Computed values

Task: estimate the PBEsol+DMFT result for RbRh3O6 (C2/m, No. 12).
Answer: electronic heat capacity coefficient γ 27.95 mJ/(mol K²)

Task: estimate the PBEsol+DMFT result for V6AsP (Pm-3).
Answer: electronic heat capacity coefficient γ 10.968 mJ/(mol K²)

Q: What does PBEsol+DMFT give for NiAlAs (F-43m, No. 216) (lattice fixed to that of NiAlP)?
A: The electronic heat capacity coefficient γ is 1.356 mJ/(mol K²).

Task: estimate the PBEsol+DMFT result for Hf2ZrVN4 (P3m1, No. 156).
Answer: electronic heat capacity coefficient γ 15.104 mJ/(mol K²)

Q: What does PBEsol+DMFT give for Ta2V3Cu (R-3m, No. 166)?
A: The electronic heat capacity coefficient γ is 18.630 mJ/(mol K²).

Q: What does PBEsol+DMFT give for NbPt2Se4Te2 (C2/m, No. 12) (lattice fixed to that of VPt2Se4Te2)?
A: The electronic heat capacity coefficient γ is 30.861 mJ/(mol K²).

Q: What does PBEsol+DMFT give for Fe2Co5 (R-3m)?
A: The electronic heat capacity coefficient γ is 101.64 mJ/(mol K²).

Q: What does PBEsol+DMFT give for V6NiP (P-3, No. 147)?
A: The electronic heat capacity coefficient γ is 29.704 mJ/(mol K²).

Task: estimate the PBEsol+DMFT result for BaPdSn (P63/mmc, No. 194).
Answer: electronic heat capacity coefficient γ 6.576 mJ/(mol K²)

Q: What does PBEsol+DMFT give for Ir5Rh4 (I4/mmm)?
A: The electronic heat capacity coefficient γ is 22.986 mJ/(mol K²).

Task: estimate the PBEsol+DMFT result for TiCoNiAl (Pmmm).
Answer: electronic heat capacity coefficient γ 10.096 mJ/(mol K²)

Task: estimate the PBEsol+DMFT result for TiCo6Si6 (P6/mmm, No. 191).
Answer: electronic heat capacity coefficient γ 31.49 mJ/(mol K²)

Q: What does PBEsol+DMFT give for Ru5Mn3 (I4/mmm, No. 139) (remark: not the ground state)?
A: The electronic heat capacity coefficient γ is 65.808 mJ/(mol K²).

Q: What does PBEsol+DMFT give for the CaRh2Ge2(100) surface (I4/mmm, No. 139) (film thickness 4.1 Å)?
A: The electronic heat capacity coefficient γ is 8.110 mJ/(mol K²).

Task: estimate the PBEsol+DMFT result for LaRu2AsSi (I4mm, No. 107).
Answer: electronic heat capacity coefficient γ 4.795 mJ/(mol K²)

Task: estimate the PBEsol+DMFT result for LaPd3Si (P4mm, No. 99).
Answer: electronic heat capacity coefficient γ 5.415 mJ/(mol K²)